DFT results

HSE06 gives a nearest-neighbor F_O–H_i pair in theta-Al2O3 (C2/m, monoclinic) a metastable E(2+/+) - E_VBM of 4.82 eV, a metastable E_CBM - E(2+/+) of 1.75 eV, a metastable E(+/0) - E_VBM of 2.45 eV, a metastable E_CBM - E(+/0) of 4.12 eV, a metastable E(-/2-) - E_VBM of 6.12 eV and a metastable E_CBM - E(-/2-) of 0.45 eV. r2SCAN predicts that IrCd2Li3O6 (C2/m, monoclinic) has a 4d-projected local density of states at the Fermi level per eV per cadmium atom of 0.007, a 5d-projected local density of states at the Fermi level per eV per iridium atom of 1.03 and a 2p-projected local density of states at the Fermi level per eV per oxygen atom of 0.11. RPA@r2SCAN gives SiTiN2O (I4mm, tetragonal) a heat of formation of -1.6 eV per atom. MS1 predicts that InAl3Ni2 (Pn-3m, cubic) has a formation energy referenced to the Fm-3m phases of NiIn2 and NiAl2 of 52.46 meV/atom. evGW0@r2SCAN predicts that InGa3P4 (Pm) has a calculated electronic band gap of 2.1 eV. G0W0@r2SCAN gives GaIn3Rh4 (P4/mmm, tetragonal) a hot-electron lifetime at 2 eV (G0W0) of 7.9 fs, an inelastic mean free path (IMFP) of 2 eV electrons from G₀W₀ of 7.3 nm, an inelastic mean free path (IMFP) of 5 eV electrons from G₀W₀ of 2.85 nm, a G0W0 quasiparticle lifetime of holes 2 eV below the Fermi level of 6.1 fs and a G0W0 hole inelastic mean free path at 2 eV of 1.5 nm. r2SCAN with HSE06 band edges gives V_Mg in α-MgSO4 (remark: further charges may be stable) an emission FWHM at 300 K for electron capture in charge state -1 of 1.00 eV. r2SCAN gives TaBaF7 (Pa-3, cubic) an electric field gradient (EFG) Vzz at tantalum nuclei of -13.2 ×10²¹ V/m², a (Vxx − Vyy)/Vzz at the Ta site of 0.00, an absolute value of eQV_zz/h at the tantalum nucleus of 1011 MHz and a max. NQR freq. (Ta) of 217 MHz. r2SCAN+U predicts that Mn3Ni2O8 (C2/m, monoclinic) has a bulk elastic modulus of 157 GPa. r2SCAN gives RhPd6Pt2 (Immm) a volume per atom of 15 Å^3/atom. PBEsol gives Ni2Pd3RuSi3 (Amm2, orthorhombic) (remark: without LO-TO splitting) a highest Γ-point phonon frequency of 413 cm⁻¹. MACE-MPA-0 (machine-learned potential) predicts that La2LuO3 (P-3m1) has a softest optical mode frequency at q = 0 (negative if unstable) of 64.93 cm⁻¹. r2SCAN gives BiTi8Sb2 (C2/m, monoclinic) an average Bader charge of Ti of 0.59 e, an average Bader charge of Bi of -1.47 e and an average Bader charge of Sb of -1.64 e. r2SCAN+rVV10 gives SnAgCl6 (C2/m, monoclinic) a size of the spin moment per silver atom with spin-orbit interaction included of 0.36 μ_B. r2SCAN predicts that Cs2AgO4N (Pca21, orthorhombic) has a ρ_calc of 4.43 g/cm³, an energy relative to competing phases of 53 meV/atom and a cohesive energy of 3.47 eV per atom. r2SCAN+U predicts that γ-FeLiO2 (at 300 K) has a size of cubic forces relative to harmonic forces in per cent for classical thermal motion of 16, a four-phonon percentage of the total scattering rate of heat-carrying phonons of 32 and a coherence contribution to lattice thermal conductivity in percent of 9.